Q: What does r2SCAN+rVV10 give for Bi2GeS4 [No. 166]?
A: The bulk modulus is 36 GPa.

Q: What does HSEsol give for Pt2ZrCa [No. 123] (remark: doubtful)?
A: The density of states within about 0.2 eV of the Fermi level is 0.447 states/eV per atom and the mean Fermi velocity is 6.151 10⁵ m/s.

Q: What does r2SCAN give for SnGa10Ag2 [No. 69]?
A: The plasma frequency is 6.67 eV, the rms Fermi velocity is 9.48 ×10⁵ m/s, the resistivity times mean free path is 11.4 ×10⁻¹⁶ Ω m², the lowest plasma frequency is 5.82 eV, the highest plasma frequency is 7.70 eV and the resistivity times mean free path along best axis is 8.90 ×10⁻¹⁶ Ω m².

Q: What does r2SCAN give for Zr2La2O7 pyrochlore?
A: The computed least direct gap is 4.56 eV.

Task: estimate the r2SCAN + SOC result for TlLaSe2O6 [No. 15].
Answer: valence spin splitting 0.00 meV, valence spin splitting coefficient α 0.00 eV Å, conduction spin splitting 0.00 meV and conduction spin splitting coefficient α 0.00 eV Å

Task: estimate the HSE06 result for the (Si_Zr–Si_Zr) defect complex in monoclinic ZrO2 [No. 14] (remark: some electrons of Si_Zr–Si_Zr(-2) may be the host's own; a level of Si_Zr–Si_Zr may be missing; shallow levels aren't counted).
Answer: lowest stable charge -2 e

Task: estimate the r2SCAN result for TiV3B4 [Pmm2].
Answer: volume 9.3 Å³ per atom

Task: estimate the r2SCAN result for AgYbRaS3 [No. 12].
Answer: net magnetic moment 0.16 μB per atom

Q: What does r2SCAN+rVV10 give for tetragonal WSi2(101)/orthorhombic LaYO3(001) (remark: this method failed a lab check: work of separation)?
A: The work of separation is 1.71 J/m².

Task: estimate the vdW-DF3-opt2 result for 1T-HfS2.
Answer: exfoliation energy 20.7 meV/Å²

Q: What does r2SCAN+rVV10 shifted to the HSE06 gap give for ReTe2Cl12 [P-1]?
A: The refractive index at 589 nm (at 24° from c) is 2.14, the refractive index at 589 nm (at 19° from a) is 2.26 and the refractive index at 589 nm (at 36° from b) is 2.28.

Q: What does r2SCAN give for MnV3 [No. 223]?
A: The nearest neighbours (V–V) is 2.35 Å and the nearest neighbours (V–Mn) is 2.63 Å.

Q: What does PBEsol+DMFT give for Co4FeRu [No. 47]?
A: The largest lasting moment of a d shell in the paramagnet is 1.394 μB, the largest instantaneous moment of a d shell is 2.234 μB and the mass enhancement of the quasiparticles is 2.087.

Task: estimate the r2SCAN and r2SCAN+rVV10 result for MoWSeS3 [No. 156] (remark: signs depend on the cell's orientation).
Answer: electrons' part of the Pockels coefficient (r33) -0.19 pm/V, electrons' part of the Pockels coefficient (r22) 0.06 pm/V, electrons' part of the Pockels coefficient (r51) -0.06 pm/V and electrons' part of the Pockels coefficient (r13) -0.03 pm/V

Task: estimate the WC result for CuLaGe [No. 187] (+1.5% biaxial (0001) strain at constant perpendicular cell length).
Answer: density of states within about 0.2 eV of the Fermi level 0.668 states/eV per atom, mean Fermi velocity 2.541 10⁵ m/s, energy relative to the unstrained cell 6.628 meV/atom and mean in-plane stress, positive in tension 3.174 GPa

Task: estimate the r2SCAN result for Au substituting for Pd (site 2 of 3) in La2Pd4BiSb3 [P-4m2] (1 in 16).
Answer: substitution energy 0.69 eV